Calculated properties

crystal  space group  method  MFP above which phonons contribute half of κL at room temperature from the Boltzmann transport equation with r²SCAN+U [nm]  relative weight of four-phonon processes in the scattering of heat-conducting phonons at room temperature (r2SCAN+U Boltzmann transport) [%]
barium nickel tetrafluoride (BaNiF4)  Cmc2_1, no. 36  r2SCAN+U  21.6  17.7
Ni2Te3O8  C2/c, no. 15  r2SCAN+U  37.4  6.0